DFT results

We ran GFN1-xTB (tight binding) on Al3 As4 In1 in #215 and found that its cell volume V is 181.0 Å³ and its number of formula units Z is 1.
When K1 Nb1 O8 V2 in #164 is calculated with r²SCAN+rVV10, the cell volume V (12 atoms) is 189.8 Å³.